compound	symmetry	theory	interband ε2 (3 eV)	interband ε2 (5 eV)
Y-Au-Zn-Al compound YAu$_4$Zn$_2$Al	R-3m, #166	r2SCAN meta-GGA	11	5.9